GGA-PBEsol gives B2 PtAl a unit-cell volume (Z = 1) of 28.66 Å³. r²SCAN+U predicts that perovskite dysprosium cobaltate has a unit cell volume of 204.0 Å³ and a number of atoms in the cell of 20. rev-vdW-DF2 gives ZrMoSTe₃ [P3m1, No. 156] a unit cell volume of 154.4 Å³, a number of formula units Z of 1 and a volume per atom of 25.74 Å³. GGA-PBEsol predicts that FeNi [Pm-3m, No. 221] has a conventional cell volume of 22.27 Å³ and a number of atoms in the cell of 2. EAM (force field) gives TaPt₅ [C2/m, No. 12] a unit cell volume (Z = 2) of 186.5 Å³. rSCAN gives Ta₂AsP [Imm2, No. 44] a volume of the conventional unit cell of 132.2 Å³ and a number of formula units Z of 2. r²SCAN gives ordered InBr₀.₂₅Cl₀.₇₅ [Cm, No. 8] a unit-cell volume (16 atoms) of 487.3 Å³ and a volume per atom of 30.46 Å³. r²SCAN+rVV10 gives Sn2Ge2Sb5 [P-3m1] a conventional cell volume of 243.4 Å³ and a number of formula units Z of 1.